1. K3HgO (P21/m): r2SCAN meta-GGA total magnetic moment 0.00 μB/formula unit
2. rhombohedral Fe3GaMg3Ni2O11 (R3m): r2SCAN+U magnetic moment per formula unit 0.00 μB
3. tetragonal CaNi4Si2 (P4_2/mnm): r2SCAN meta-GGA net magnetic moment 0.00 μB per formula unit
4. tetragonal CuMnSb (I-4m2): r2SCAN meta-GGA magnetic moment per formula unit 0.00 μB
5. monoclinic BaI4La (C2/c): r2SCAN meta-GGA magnetic moment per formula unit 0.00 μB
6. Cu2HgGeTeS3 (Cm): HSE06 hybrid DFT net magnetic moment 0.00 μB/formula unit
7. cubic Cu6MnO8 (Fm-3m): r2SCAN meta-GGA total spin moment 1.33 μB/formula unit
8. monoclinic Cu2FePd2 (C2/m): r2SCAN meta-GGA net magnetic moment 3.61 μB/formula unit
9. In2Te (P4/nmm): r2SCAN+rVV10 magnetic moment 0.00 μB/formula unit
10. orthorhombic Ca2GeO4 (Imma): r2SCAN meta-GGA total magnetization 0.00 μB per formula unit
11. C15 CaPt2 (Fd-3m): r2SCAN meta-GGA total spin moment 0.00 μB per formula unit
12. cementite (CFe3): DFT (PBE) total magnetization 5.5 μB per formula unit
13. orthorhombic AlSr2Zn (Amm2): r2SCAN meta-GGA net moment per formula unit 0.00 μB
14. CsLaNb2O7 (P4/mmm): DFT (PBE) total spin moment 0.00 μB per formula unit
15. Heusler MnRu2Si (Fm-3m): r2SCANh (remark: in its own antiferromagnetic order) net moment per formula unit 0.00 μB
16. rhombohedral Ca2P2Se6 (R-3): r2SCAN+rVV10 magnetic moment per formula unit 0.00 μB
17. tetragonal FeNO2Sr (P4/mmm): DFT (PBEsol) (remark: another spin order may be lower) total spin moment per formula unit 2.12 μB
18. ZrFeP (Pnma): DFT (PBE) magnetic moment per formula unit 0.00 μB
19. Heusler NbCo2Al (Fm-3m): optB88-vdW magnetic moment 2.00 μB/formula unit
20. KErS2 (R-3m): r2SCAN meta-GGA (remark: 4f moments left out) total spin moment per formula unit 0.00 μB
21. cubic Ag2Na (Fd-3m): DFT (PBE) net magnetic moment 0.00 μB/formula unit
22. hexagonal Co3GeSc2 (P6_3/mmc): r2SCAN meta-GGA net moment per formula unit 3.56 μB
23. Na2ZnSiTe4 (I-42m): r2SCAN+rVV10 total magnetic moment per formula unit 0.00 μB
24. monoclinic AuCuS4 (P2_1/m): r2SCAN+rVV10 total spin moment 0.00 μB per formula unit